Simulation summary

AlYbCsTe<sub>3</sub> (No. 63)
functional: r2SCAN+rVV10
bare plasma frequency ω<sub>pl</sub>: 0.80 eV
root mean square (RMS) electron velocity on the Fermi surface: 1.57 ×10⁵ m/s
figure of merit ρ<sub>0λ</sub>: 216 ×10⁻¹⁶ Ω m²
minimum unscreened plasma frequency: 0.12 eV
maximum Drude plasma frequency: 1.27 eV
ρ × λ (best axis): 91.2 ×10⁻¹⁶ Ω m²

ZnCdCs<sub>2</sub>Sb<sub>2</sub> (No. 72)
functional: r2SCAN+rVV10
bare plasma frequency ω<sub>pl</sub>: 1.44 eV
root mean square (RMS) electron velocity on the Fermi surface: 4.33 ×10⁵ m/s
figure of merit ρ<sub>0λ</sub>: 122 ×10⁻¹⁶ Ω m²
minimum unscreened plasma frequency: 0.27 eV
maximum Drude plasma frequency: 1.76 eV
ρ × λ (best axis): 80.6 ×10⁻¹⁶ Ω m²